Calculated properties

At the DFT-r2SCAN level, Nb3MnRu4 [Pmmm] shows a bulk modulus K of 232 GPa.
At the DFT-r2SCAN level, Ti4NbC3N2 [R-3m] shows a bulk modulus K of 285 GPa.
According to DFT-r2SCAN, LaFeCo$_2$ [R$\bar{3}$m, no. 166] has a bulk modulus K of 85 GPa.
At the DFT-r2SCAN level, In$_3$Ga$_4$Ge$_2$ [P$\bar{6}$2m, no. 189] shows a bulk modulus K of 54 GPa.
According to PET-OMat-S+D3(BJ) (machine-learned potential), Al$_2$SeS [R3m, no. 160] has a bulk modulus K of 31 GPa.
At the DFT-r2SCAN level, TiTaMoC$_3$ [Cmcm, no. 63] shows a bulk modulus K of 323 GPa.
According to DFT-PBEsol, Na2CaHfTe4 [P2/m] has a bulk modulus K of 31 GPa.
At the DFT-r2SCAN level, La$_2$PtCu [Amm2, no. 38] shows a bulk modulus K of 68 GPa.
According to DFT-r2SCAN, HfIn$_2$Ga [I4/mmm, no. 139] has a bulk modulus K of 96 GPa.
At the DFT-r2SCAN level, YPd$_3$Au$_2$ [Cmmm, no. 65] shows a bulk modulus K of 143 GPa.
According to DFT-r2SCAN, AlVO4 [P-1] has a bulk modulus K of 172 GPa.
According to PET-OMat-S (machine-learned potential), Ni$_6$SnAs [P4/mmm, no. 123] has a bulk modulus K of 173 GPa.